compound, space group, functional, result
Li3NpS3, "R-3, No. 148", r2SCAN, valence-band separation Ev1 − Ev2 within the VBM spin channel 0.08 eV
Au2Cl3, Fdd2, r2SCAN+rVV10, valence-band separation Ev1 − Ev2 within the VBM spin channel 0.04 eV
Tl2CeTmSe4, "P2/m, No. 10", r2SCAN+rVV10, valence-band separation Ev1 − Ev2 within the VBM spin channel 0.54 eV; energy spacing ΔE between the α- and β-spin valence-band tops 0.53 eV
Na4Ce3YS8, "R-3m, No. 166", r2SCAN, valence-band separation Ev1 − Ev2 within the VBM spin channel 0.00 eV; energy spacing ΔE between the α- and β-spin valence-band tops 2.05 eV
Tl2Bi2USe6, C2/m, r2SCAN+rVV10, valence-band separation Ev1 − Ev2 within the VBM spin channel 0.00 eV
KGdHgS3, "Cmcm, No. 63", r2SCAN+rVV10, valence-band separation Ev1 − Ev2 within the VBM spin channel 0.00 eV
CsNpTeSe, R3m, r2SCAN+rVV10, valence-band separation Ev1 − Ev2 within the VBM spin channel 0.11 eV
Ni6OF11, "Cm, No. 8", r2SCAN+U, valence-band separation Ev1 − Ev2 within the VBM spin channel 0.17 eV
Li2AgF6, P42/mnm, r2SCAN, valence-band separation Ev1 − Ev2 within the VBM spin channel 0.00 eV
K3La2PuS6, "C2/m, No. 12", r2SCAN+rVV10, valence-band separation Ev1 − Ev2 within the VBM spin channel 0.00 eV; energy spacing ΔE between the α- and β-spin valence-band tops 1.51 eV
CuZrI6, C2, r2SCAN+rVV10, valence-band separation Ev1 − Ev2 within the VBM spin channel 0.01 eV
Cs2CeFe2O6, "R-3m, No. 166", r2SCAN+U, valence-band separation Ev1 − Ev2 within the VBM spin channel 0.02 eV